According to DFT (r2SCAN), Pu2Pt2Sn intermetallic in #127 has an electron occupation of the 6d subshell per plutonium atom of 2.4, a mean energy of the filled plutonium 6d states measured from the Fermi level of -3.29 eV, an electron occupation of the 5f subshell per plutonium atom of 5.3, a mean energy of the filled plutonium 5f states measured from the Fermi level of -1.10 eV, an electron occupation of the 5d subshell per platinum atom of 8.9 and a mean energy of the filled platinum 5d states measured from the Fermi level of -3.62 eV.